DFT results

Crystal, Symmetry, Case, Theory, Result
FeU₃(PO₄)₆, "R3, rhombohedral", -, r2SCAN+U, V_zz at the Fe nucleus 0.101 ×10²¹ V/m²; η_Q(Fe) 0.00
Hf4InSnC2, P-6m2, -, r2SCAN, CIELAB lightness 75; CIE 1976 a* coordinate 2; b* value 1; CIELAB chroma C* 2
Y₃Sc₂InN₆, "P-3m1, trigonal", "neutral scandium-on-yttrium antisite (site 1 of 2), 36-atom simulation cell, with respect to the elemental phases", SevenNet-0 (machine-learned potential), formation energy -0.38 eV
Y₄ZnAl₃, "Imm2, orthorhombic", -, r2SCAN, V_zz at the Zn nucleus 4.83 ×10²¹ V/m²; η_Q(Zn) 0.10; absolute value of the nuclear quadrupole coupling constant of zinc 14.3 MHz; highest zero-field quadrupole resonance frequency of the Zn nuclei 4.27 MHz
Ag₂CrF₇, "C2/c, monoclinic", -, HSE06, calculated minimum direct band gap 0.66 eV
Zn3Sb2, C2/m, -, r2SCAN, bulk elastic modulus 37 GPa
NbAu, "P4/mmm, tetragonal", -, r2SCAN, CIELAB lightness 80; CIE 1976 a* coordinate 1; b* value 5; CIELAB chroma C* 5
WRe₂B, "Cmcm, orthorhombic", -, r2SCAN, bulk elastic modulus 378 GPa